## α-Y2TiO5
r2SCAN+rVV10 results
pressure coefficient of the mean refractive index: 1.76 10⁻³ per GPa
highest photoelastic stress coefficient: 3.90 per TPa
maximum acousto-optic figure of merit M_2 for longitudinal waves: 0.63 10⁻¹⁵ s³/kg
largest Brillouin scattering figure of merit n⁷p²/ρv: 59.0 10⁻⁹ m² s/kg

## Cs2(NO3)Cl (space group Pnma)
r2SCAN+rVV10 results
pressure coefficient of the mean refractive index: 29.78 10⁻³ per GPa
highest photoelastic stress coefficient: 11.1 per TPa
maximum acousto-optic figure of merit M_2 for longitudinal waves: 32.02 10⁻¹⁵ s³/kg
largest Brillouin scattering figure of merit n⁷p²/ρv: 265.8 10⁻⁹ m² s/kg

## Cs4Te2Se3S (space group P1)
r2SCAN+rVV10 results
pressure coefficient of the mean refractive index: 141.89 10⁻³ per GPa
highest photoelastic stress coefficient: 168.4 per TPa
maximum acousto-optic figure of merit M_2 for longitudinal waves: 1357.28 10⁻¹⁵ s³/kg
largest Brillouin scattering figure of merit n⁷p²/ρv: 11201.6 10⁻⁹ m² s/kg